{"compound": "MoCu5", "space_group": "Cmmm", "method": "GGA-PBEsol", "unit cell volume (Z = 2) [Å³]": 145.5}
{"compound": "HfSe", "space_group": "I41md", "method": "LDA", "unit cell volume [Å³]": 149.1, "number of atoms in the cell": 8, "volume per atom [Å³]": 18.64}
{"compound": "RuCu3", "space_group": "Cmmm", "method": "optB86b-vdW", "unit cell volume (Z = 2) [Å³]": 98.48}
{"compound": "NbPd5Si", "space_group": "P4/mmm", "method": "r²SCAN", "unit cell volume [Å³]": 107.0, "number of atoms in the cell": 7}
{"compound": "Mn2NiAg", "space_group": "P4/mmm", "method": "GGA-PBE", "unit cell volume [Å³]": 58.00, "number of atoms in the cell": 4}
{"compound": "LuThPt2", "space_group": "P-1", "method": "r²SCAN", "unit cell volume (Z = 2) [Å³]": 181.7, "volume per atom [Å³]": 22.71}
{"compound": "AgAlSeTe", "space_group": "Cc", "method": "GGA-PBE", "unit cell volume [Å³]": 450.8, "number of formula units Z": 4}
{"compound": "Sr2MgSn", "space_group": "Fm-3m", "method": "GGA-PBEsol", "unit cell volume (Z = 4) [Å³]": 515.5}
{"compound": "Sc10MoN11", "space_group": "C2/m", "method": "GGA-PBEsol", "unit cell volume [Å³]": 479.2, "number of formula units Z": 2, "volume per atom [Å³]": 10.89}
{"compound": "NiAs-type TiAs", "space_group": "P63/mmc", "method": "PET-OMAD-S (machine-learned potential)", "unit cell volume (Z = 2) [Å³]": 68.20}
{"compound": "Hf2V", "space_group": "P-3m1", "method": "GGA-PBE", "unit cell volume (Z = 2) [Å³]": 118.9}
{"compound": "CuCoNi2Al4", "space_group": "Pmmm", "method": "GGA-PBEsol", "unit cell volume [Å³]": 95.07, "number of atoms in the cell": 8}
{"compound": "SrSn2", "space_group": "C2/m", "method": "OFR2", "unit cell volume [Å³]": 192.3, "number of formula units Z": 2}
{"compound": "RbKN6", "space_group": "I422", "method": "HSEsol", "unit cell volume [Å³]": 275.3, "number of atoms in the cell": 16}
{"compound": "CsZn4P3", "space_group": "R-3m", "method": "PET-OMat-S+D3(BJ) (machine-learned potential)", "unit cell volume (hexagonal axes) [Å³]": 502.0, "number of atoms in the cell": 24}
{"compound": "SrAg2GeP", "space_group": "I4mm", "method": "LDA", "unit cell volume [Å³]": 194.1, "number of formula units Z": 2}